First-principles data

[r²SCAN+rVV10] TiGe2(111) (Fddd)/AgTaF6(001) (P42/mcm) (remark: this method failed a lab check: work of separation): W_sep = 0.71 J m-2
[r²SCAN+rVV10] (C4H10O2N)Cl·H2O (P1): unsigned quadrupole coupling constant (QCC) of Cl = 5.47 MHz, highest zero-field quadrupole resonance frequency of the Cl nuclei = 2.90 MHz
[DFT-r2SCAN] SrGe4O9 (No. 150): ΔE(VB1–VB2) = 0.00 eV
[r²SCAN+U+rVV10] VBa2CsCl8 (No. 10): energy above the hull (EAH) = 64 meV/atom, density = 3.35 g/cm3
[PET-MAD-S 1.6 (machine-learned potential)] LaNi2PN (Cmcm): lowest zone-centre optic mode frequency (negative when imaginary) = 104.7 cm⁻¹
[r²SCAN shifted to the HSE06 gap] PtSiSb (Pbca): computed absorption onset energy minus bandgap = 0.58 eV, threshold energy for direct absorption of 10 per micrometer = 1.22 eV, coefficient of direct absorption for 589 nm light = 45 per μm, maximum theoretical PV efficiency for a 0.5-micrometer-thick absorber (direct absorption only) = 6.8 %
[r²SCAN+rVV10] UHgSr2S5 (No. 36): energy above the hull (EAH) = 25 meV/atom, crystal binding energy relative to isolated atoms = 4.65 eV/atom, density = 5.81 g/cm3
[DFT-PBEsol] Th2FeN4 (No. 139), (101)-oriented surface: surface energy γ = 1.53 J m-2
[DFT-r2SCAN] UZnSr2O6 (No. 14): εs = 16.9
[DFT-r2SCAN] CuBaGe (No. 62): N(EF) = 0.52 per eV per atom
[r²SCAN+U] PuMgRbCl6 (No. 163): ⟨V_Bader⟩(Rb) = 29.5 Å3, ⟨V_Bader⟩(Mg) = 5.6 Å3, ⟨V_Bader⟩(Pu) = 20.7 Å3, ⟨V_Bader⟩(Cl) = 35.1 Å3
[r²SCAN+rVV10] Sn3AuP (No. 11): gold 5d density of states at the Fermi energy per eV per gold atom = 0.073, tin 5s density of states at the Fermi energy per eV per tin atom = 0.053, tin 5p density of states at the Fermi energy per eV per tin atom = 0.31, phosphorus 3p density of states at the Fermi energy per eV per phosphorus atom = 0.14
[DFT-r2SCAN] Mg7Si8O24 (No. 12): rms displacement of O along the a axis at 298 K = 0.081 Å, u_rms(O) along b at 298 K = 0.089 Å, square root of the c-axis mean-square displacement (MSD) of O at 298 K = 0.085 Å
[r²SCAN with HSE06 band edges] pyrochlore lanthanum hafnate, interstitial Hf (Hf(i)), Δμ at the growth limit of lowest defect ΔHf (remark: further charges may be stable): formation energy in the +4 charge state with the Fermi level at the valence band maximum = -12.76 eV, formation energy in the +3 charge state with the Fermi level at the valence band maximum = -8.69 eV, formation energy in the +2 charge state with the Fermi level at the valence band maximum = -4.58 eV, formation energy in the +1 charge state with the Fermi level at the valence band maximum = 0.30 eV, formation energy in the 0 charge state with the Fermi level at the valence band maximum = 5.02 eV, formation energy in the -1 charge state with the Fermi level at the valence band maximum = 9.97 eV
[DFT-r2SCAN] Sn4Ni15Cr (No. 123): formation energy per atom = -0.09 eV/atom
[r²SCAN+rVV10] Ca2N (dicalcium nitride) (No. 164): computed single-layer band gap = 0.00 eV
[DFT-r2SCAN] NiMnSrGe2 (No. 119), (100)-oriented surface, 4.1 Å slab: workfunction = 3.09 eV
[DFT-r2SCAN] LaAl(BO3)2 (R-3), at 300 K: cutoff frequency for 50% of the phonon heat transport in 100 nm grains = 97 cm⁻¹, cutoff frequency for 90% of the phonon heat transport in 100 nm grains = 347 cm⁻¹
[r²SCAN+rVV10] P63/mmc PtSb(10-10) on Pnma SrHfO3(001): shortest interatomic distance across the interface = 2.34 Å, interface dipole barrier = 1.06 eV
[DFT-r2SCAN] BiPd2 (No. 36): mean net atomic charge of Pd from Bader analysis = -0.26 e, mean net atomic charge of Bi from Bader analysis = 0.51 e
[DFT-r2SCAN] Ir4Mn (No. 87), (121)-oriented surface, Ir4Mn termination above Ir4Mn: workfunction = 5.20 eV
[DFT-r2SCAN] PdNiY2 (No. 26) (remark: metallic, and in good metals electrons carry most of the heat): K/G = 3.56, compressional wave velocity = 4.19 km s⁻¹, S-wave velocity VS = 1.89 km s⁻¹, Debye velocity = 2.14 km s⁻¹, Debye temp. = 230 K, minimum lattice thermal conductivity = 0.58 W m-1 K-1
[DFT-r2SCAN] Cu4Sc3Si4 (No. 71): scandium phonon band centre = 213 cm⁻¹, copper phonon band centre = 163 cm⁻¹, silicon phonon band centre = 307 cm⁻¹
[DFT (LDA)] Pt2NiPdAu2Ga2 (P4mm) (remark: doubtful: it includes the strain energy of another functional's geometry): alloy formation enthalpy from the P4mm parent compounds PtPdAuGa and PtNiAuGa = 17.55 meV/atom